Simulation summary

We ran PBEsol+DMFT on Ti2VSi2Ge in Cmmm and found that its Sommerfeld parameter γ is 10.002 mJ/(mol K²).
We ran r2SCAN on AuSn with 2 of 10 Au atoms replaced by Pt and 5 of 10 Sn atoms by Pb and found that its (V<sub>compound</sub> − V<sub>elements</sub>)/V<sub>elements</sub> is 1.44 %, its formation enthalpy is -0.215 eV/atom and its decomposition energy (compound minus competing phases) is 0.012 eV/atom.
When trigonal F<sub>2</sub>SiTi<sub>2</sub> in #164 is calculated with PBEsol+DMFT, the Sommerfeld parameter γ is 12.160 mJ/(mol K²).
We ran r2SCAN on Sc3Ag2Zn3 in P-62m and found that its energy above the ground-state hull is 150 meV/atom, its cohesion energy is 2.99 eV per atom, its total DOS at the Fermi energy is 0.75 per eV per atom, its unenhanced Sommerfeld coefficient γ is 14.16 mJ/(mol K²) and its theoretical density is 5.99 g/cm³.
When orthorhombic Co<sub>3</sub>Ga<sub>2</sub>Ni<sub>3</sub> in #47 (+1.2% (001) biaxial strain) is calculated with PBEsol+DMFT, the Sommerfeld parameter γ is 98.72 mJ/(mol K²).
When monoclinic Se<sub>4</sub>Ti<sub>3</sub> in #12 is calculated with r2SCAN, the energy above the ground-state hull is 10 meV/atom, the cohesion energy is 4.81 eV per atom, the total DOS at the Fermi energy is 0.41 per eV per atom, the unenhanced Sommerfeld coefficient γ is 6.65 mJ/(mol K²) and the theoretical density is 5.41 g/cm³.
We ran r2SCAN, harmonic on tetragonal Al<sub>2</sub>GeTi in #139 and found that its r2SCAN ratio of the top to the bottom of the first phonon gap (1 if gapless) is 1, its ZPVE (r²SCAN) is 42.8 meV/atom and its r²SCAN-calculated S<sub>vib</sub> at 298 K is 102.0 J/(mol K).
When tetragonal MgMoNi<sub>14</sub> in #123 is calculated with r2SCAN, the energy above the ground-state hull is 39 meV/atom, the cohesion energy is 4.54 eV per atom, the total DOS at the Fermi energy is 0.94 per eV per atom, the unenhanced Sommerfeld coefficient γ is 35.7 mJ/(mol K²) and the theoretical density is 8.84 g/cm³.
We ran r2SCAN+U on tetragonal Fr<sub>2</sub>O<sub>12</sub>SrV<sub>4</sub> in #123 and found that its heat capacity at 50 K and constant volume is 114 J/(mol K), its heat capacity at 100 K and constant volume is 205 J/(mol K), its heat capacity at 200 K and constant volume is 306 J/(mol K), its heat capacity at 298 K and constant volume is 359 J/(mol K), its heat capacity at 600 K and constant volume is 431 J/(mol K) and its heat capacity at 1000 K and constant volume is 456 J/(mol K).
When Sc3ZrO6 in P21/m is calculated with r2SCAN, the heat capacity at 50 K and constant volume is 13 J/(mol K), the heat capacity at 100 K and constant volume is 59 J/(mol K), the heat capacity at 200 K and constant volume is 146 J/(mol K), the heat capacity at 298 K and constant volume is 191 J/(mol K), the heat capacity at 600 K and constant volume is 232 J/(mol K) and the heat capacity at 1000 K and constant volume is 243 J/(mol K).
We ran r2SCAN, harmonic, at constant volume on tetragonal AlAuIn in #129 and found that its r2SCAN harmonic phonon heat capacity at 298 K is 71.1 J/(mol K).
We ran PET-OMat, harmonic, on a structure that the potential relaxed and DFT didn't on monoclinic CoInSn<sub>2</sub> in #12 and found that its upper edge divided by lower edge of the lowest-frequency gap in the phonon spectrum computed with a machine-learning force field (1 without a gap) is 1, its ZPE (MLIP) is 22.5 meV/atom and its vibrational entropy at 298 K from a machine-learning potential is 164.0 J/(mol K).
We ran r2SCAN+U+rVV10 on hexagonal Cl<sub>9</sub>Cs<sub>3</sub>V<sub>2</sub> in #194 and found that its heat capacity at 50 K and constant volume is 140 J/(mol K), its heat capacity at 100 K and constant volume is 238 J/(mol K), its heat capacity at 200 K and constant volume is 308 J/(mol K), its heat capacity at 298 K and constant volume is 329 J/(mol K), its heat capacity at 600 K and constant volume is 344 J/(mol K) and its heat capacity at 1000 K and constant volume is 347 J/(mol K).
We ran r2SCAN on cubic CrNi<sub>7</sub> in #225 and found that its energy above the ground-state hull is 37 meV/atom, its cohesion energy is 4.47 eV per atom, its total DOS at the Fermi energy is 1.26 per eV per atom, its unenhanced Sommerfeld coefficient γ is 23.76 mJ/(mol K²) and its theoretical density is 8.89 g/cm³.
We ran r2SCAN on tetragonal AsEuFZn in #129 and found that its S<sub>vib</sub>(50 K) is 18.0 J/(mol K), its S<sub>vib</sub>(100 K) is 52.8 J/(mol K), its S<sub>vib</sub>(200 K) is 107.2 J/(mol K), its S<sub>vib</sub>(298 K) is 144.0 J/(mol K), its S<sub>vib</sub>(600 K) is 211.6 J/(mol K) and its S<sub>vib</sub>(1000 K) is 262.4 J/(mol K).
When cubic AsLa<sub>4</sub>Sb<sub>3</sub> in #221 is calculated with PBEsol, the mean linear expansion coefficient α at 300 K is 10.72 ppm/°C, the Grüneisen parameter at 300 K is 1.547, the Cp (300 K) is 197.52 J/(mol K) and the S(298.15 K) is 339.84 J/(mol K).
When cubic Ga<sub>12</sub>GeY<sub>4</sub> in #229 is calculated with r2SCAN, the energy above the ground-state hull is 80 meV/atom, the cohesion energy is 3.68 eV per atom, the total DOS at the Fermi energy is 0.57 per eV per atom, the unenhanced Sommerfeld coefficient γ is 22.6 mJ/(mol K²) and the theoretical density is 6.36 g/cm³.
When trigonal Ca<sub>3</sub>O<sub>9</sub>TaTi<sub>2</sub> in #164 is calculated with PBEsol+DMFT, the Sommerfeld parameter γ is 10.71 mJ/(mol K²).
We ran r2SCAN on monoclinic NiPS in #14 and found that its energy above the ground-state hull is 35 meV/atom, its cohesion energy is 4.08 eV per atom, its total DOS at the Fermi energy is 0.42 per eV per atom, its unenhanced Sommerfeld coefficient γ is 2.94 mJ/(mol K²) and its theoretical density is 4.61 g/cm³.
We ran r2SCAN on tetragonal AgAl<sub>2</sub>Ga in #123 and found that its energy above the ground-state hull is 77 meV/atom, its cohesion energy is 3.17 eV per atom, its total DOS at the Fermi energy is 0.30 per eV per atom, its unenhanced Sommerfeld coefficient γ is 2.84 mJ/(mol K²) and its theoretical density is 5.79 g/cm³.
We ran PET-OMAD-S (machine-learned potential) on Nb3Au in Pm-3n and found that its mean linear expansion coefficient α at 300 K is 9.226 ppm/°C, its Grüneisen parameter at 300 K is 2.132, its Cp (300 K) is 98.24 J/(mol K) and its S(298.15 K) is 155.20 J/(mol K).
We ran r2SCAN on B2 CuZr and found that its energy above the ground-state hull is 46 meV/atom, its cohesion energy is 4.91 eV per atom, its total DOS at the Fermi energy is 0.52 per eV per atom, its unenhanced Sommerfeld coefficient γ is 2.46 mJ/(mol K²) and its theoretical density is 7.40 g/cm³. As measured, CuZr (amorphous) has a density of 7.404 g/cm³.
We ran PBEsol+DMFT on Ru3Al2Ge in P2/m and found that its Sommerfeld parameter γ is 10.062 mJ/(mol K²).
We ran r2SCAN+U on cubic CdMn<sub>7</sub>O<sub>12</sub> in #204 and found that its S<sub>vib</sub>(50 K) is 30 J/(mol K), its S<sub>vib</sub>(100 K) is 102 J/(mol K), its S<sub>vib</sub>(200 K) is 264 J/(mol K), its S<sub>vib</sub>(298 K) is 406 J/(mol K), its S<sub>vib</sub>(600 K) is 712 J/(mol K) and its S<sub>vib</sub>(1000 K) is 956 J/(mol K).
When orthorhombic BaBiPdSn in #63 is calculated with r2SCAN+rVV10, the energy above the ground-state hull is 21 meV/atom, the cohesion energy is 3.97 eV per atom, the total DOS at the Fermi energy is 0.37 per eV per atom, the unenhanced Sommerfeld coefficient γ is 3.52 mJ/(mol K²), the theoretical density is 8.18 g/cm³ and the formation energy with SOC is -0.799 eV per atom.
We ran r2SCAN+rVV10 on La<sub>0.58</sub>Si<sub>0.42</sub>O<sub>1.71</sub> glass (remark: a learned potential made the glass) and found that its vibrational entropy at 300 K is 2.53 k_B per atom and its ZPE is 74.2 meV/atom.
We ran r2SCAN on tetragonal AgLa<sub>5</sub>Rh<sub>2</sub> in #140 and found that its energy above the ground-state hull is 25 meV/atom, its cohesion energy is 4.68 eV per atom, its total DOS at the Fermi energy is 1.04 per eV per atom, its unenhanced Sommerfeld coefficient γ is 19.60 mJ/(mol K²) and its theoretical density is 7.33 g/cm³.
We ran PBEsol+DMFT on orthorhombic Pd<sub>2</sub>Pt in #63 and found that its Sommerfeld parameter γ is 14.568 mJ/(mol K²).
When cubic CN<sub>3</sub>Zr<sub>4</sub> in #221 is calculated with r2SCAN, the energy above the ground-state hull is 5 meV/atom, the cohesion energy is 7.33 eV per atom, the total DOS at the Fermi energy is 0.29 per eV per atom, the unenhanced Sommerfeld coefficient γ is 5.52 mJ/(mol K²) and the theoretical density is 7.07 g/cm³.
When La2Ni3CuGe4 in P-4m2 is calculated with r2SCAN, the energy above the ground-state hull is 5 meV/atom, the cohesion energy is 4.80 eV per atom, the total DOS at the Fermi energy is 0.48 per eV per atom, the unenhanced Sommerfeld coefficient γ is 11.3 mJ/(mol K²) and the theoretical density is 7.76 g/cm³.
When CaRu2P2 in I4/mmm is calculated with PET-OMAD-S (machine-learned potential), the mean linear expansion coefficient α at 300 K is 9.976 ppm/°C, the Grüneisen parameter at 300 K is 1.280, the Cp (300 K) is 111.30 J/(mol K) and the S(298.15 K) is 123.45 J/(mol K).
We ran r2SCAN on KInP2O7 in P21/c and found that its heat capacity at 50 K and constant volume is 41 J/(mol K), its heat capacity at 100 K and constant volume is 88 J/(mol K), its heat capacity at 200 K and constant volume is 147 J/(mol K), its heat capacity at 298 K and constant volume is 184 J/(mol K), its heat capacity at 600 K and constant volume is 238 J/(mol K) and its heat capacity at 1000 K and constant volume is 260 J/(mol K).